Calculated properties

When MgMnTe2 (P-4m2, tetragonal) (gap: HSE06, wavelength: 589, thickness: 200) is calculated with r²SCAN with independent particles and HSE06's gap, at 589 nm, the real part of the refractive index at 589 nm (provided the direct gap exceeds the photon energy) is 2.52 and the Δn at 589 nm (for hν < direct Eg) is 0.041.